- Ce1 O1 Te2 V1 [C2/m]: r2SCAN d ln μ/d ln V of the magnetic moment μ 0.42, bulk modulus 61.2 GPa